compound & space group & method & result \\
\hline
CaF$_{6}$Sn (102) & P4$_{2}$/m & HSE06, as a correction to r2SCAN+rVV10 & surface IP_HSE06 11.47 eV; depth of the HSE06 conduction band minimum below the vacuum level 4.24 eV \\
O$_{11}$TaTi$_{3}$V (001) & P2$_{1}$/m & HSE06, as a correction to r2SCAN+rVV10 & surface IP_HSE06 9.78 eV; HSE06 electron affinity of the most stable surface 7.63 eV \\
Al$_{2}$As$_{3}$In (010) & Cc & HSE06, as a correction to r2SCAN+rVV10 & surface IP_HSE06 5.62 eV; depth of the HSE06 conduction band minimum below the vacuum level 3.56 eV \\
Cs$_{2}$CuLiTe$_{2}$ (010) & Ibam & HSE06, as a correction to r2SCAN+rVV10 & surface IP_HSE06 2.09 eV; HSE06 electron affinity of the most stable surface -0.03 eV \\